First-principles data

r²SCAN+rVV10 gives rubidium lanthanum plutonium sulfide (Rb3La3PuS8) (R-3m, rhombohedral) a distance to the convex hull of 31 meV per atom, an E_coh per atom of 4.99 eV/atom, a theoretical density of 4.10 g cm⁻³ and a formation energy per atom including spin-orbit coupling of -2.099 eV/atom.

r²SCAN+rVV10 predicts that C7H6N4O4 (P-1, triclinic) has a mean atoms-in-molecules (AIM) basin volume for C of 9.5 Å3, a mean atoms-in-molecules (AIM) basin volume for H of 4.4 Å3, a mean atoms-in-molecules (AIM) basin volume for O of 15.1 Å3 and a mean atoms-in-molecules (AIM) basin volume for N of 10.6 Å3.

r²SCAN+rVV10 with HSE06 band edges gives substitutional As on the Se site (As_Se) in antifluorite disodium selenide (Fm-3m, cubic) (at the allowed chemical potentials that minimize its formation energy) a formation energy (EF = Eg/2) of 0.87 eV.

r2SCAN predicts that the Nb-W-Co-Ag compound Nb2WCo4Ag (Pmmm, orthorhombic) (under uniaxial strain of -1.5% in the [100] direction) has a calculated bandgap of 0.00 eV.

PET-OMat-S (machine-learned potential) gives silver indium gallium telluride (Ag2InGaTe4) (I-42m, tetragonal) a ΔHf of -0.28 eV/atom.

LDA gives strontium indium arsenide (SrIn2As2) (P63/mmc, hexagonal) a V/N of 26.9 Å³/atom.

r2SCAN predicts that manganese cobalt silicide (MnCoSi2) (P21, monoclinic) has a V/N of 11.1 Å³/atom.

r²SCAN with HSE06 band edges gives antisite Zn on the Sr sublattice (Zn_Sr) in tetragonal Sr2ZnMoO6 a number of unpaired electrons in the +3 charge state of 1, a number of unpaired electrons in the +2 charge state of 0.00 and a number of unpaired electrons in the 0 charge state of 0.00.